At the PET-OMAD-S+D3(BJ) (machine-learned potential) level, C2HgN2 (I-42d) shows a volume of the conventional unit cell of 805.1 Å³ and a number of formula units Z of 8.
At the PBEsol level, GaIn2N3 (P3m1) shows a volume of the conventional unit cell of 169.4 Å³ and a number of formula units Z of 2.
According to PBEsol, K2Pt (Fm-3m) has a volume of the conventional unit cell of 417.9 Å³ and a number of atoms in the cell of 12.
At the rev-vdW-DF2 level, WSnPtS6 (P3m1) shows a volume of the conventional unit cell of 179.3 Å³ and a number of atoms in the cell of 9.
According to PET-OMat-S (machine-learned potential), TaSbSe5 (I4mm) has a volume of the conventional unit cell of 657.8 Å³ and a number of atoms in the cell of 14.
At the MACE-MPA-0 (machine-learned potential) level, Sr5Te4Se (C2/m) shows a volume of the conventional unit cell of 731.1 Å³, a number of formula units Z of 2 and a volume per atom of 36.56 Å³.
According to SevenNet-0 (machine-learned potential), Pb4Hf3ZrO12 (I4mm) has a volume of the conventional unit cell (40 atoms) of 588.6 Å³.
According to r²SCAN, Fe4Co2GaSb2 (Cmcm) has a volume of the conventional unit cell of 568.8 Å³ and a number of formula units Z of 4.
At the r²SCAN level, BeCdPb2P4 (I-4) shows a volume of the conventional unit cell (16 atoms) of 380.9 Å³ and a volume per atom of 23.80 Å³.
At the PBEsol level, CoRu (P4/nmm) shows a volume of the conventional unit cell of 47.51 Å³ and a number of atoms in the cell of 4.
According to r²SCAN+rVV10, Y2Tc3NiP4 (P-4m2) has a volume of the conventional unit cell (Z = 1) of 155.5 Å³ and a volume per atom of 15.55 Å³.
According to HSE06, ordered Ba0.875Ca0.125Pb2 (Pm) has a volume of the conventional unit cell (24 atoms) of 906.3 Å³ and a volume per atom of 37.76 Å³.